Simulation summary

amorphous InGaZnO4, interstitial Cl by hybrid DFT (HSE06) (remark: this method failed its lab check; a learned potential made the glass) => standard deviation of the (+1/0) charge transition level above the VBM across sites 0.30 eV, standard deviation of the (0/-1) charge transition level above the VBM across sites 0.23 eV, standard deviation of the (+1/-1) charge transition level above the VBM across sites 0.18 eV
HfAuCu4 (F-43m) by PET-MAD-S 1.6 (machine-learned potential) => atomic volume 13.5 Å3/atom
NaScBi2O6 (R3), -1.5% biaxial strain in the (0001) plane by DFT (r2SCAN) => softest optical mode frequency at q = 0 (negative if unstable) 109.7 1/cm
ZrTiNi<sub>2</sub>Ge<sub>4</sub> (P4mm, no. 99), at a pressure of 5 GPa by hybrid DFT (HSE06) => atomic volume 14.7 Å3/atom